Simulation summary

1. Mg2Zn3S3Te2 in R3m, +2% uniaxial strain along [1-100]: DFT (PBEsol) wavenumber of the lowest-lying optical phonon at the Brillouin zone centre (negative if imaginary) 26.94 1/cm